First-principles data

At the r2SCAN meta-GGA level, La4N2S3 (Pnnm) shows a unit cell volume of 430.2 Å³ and a number of atoms in the cell of 18. According to mBEEF, Ru3Co2Al5 (P4/mmm) has a volume of the conventional unit cell of 123.9 Å³, a number of atoms in the cell of 10 and a volume per atom of 12.39 Å³.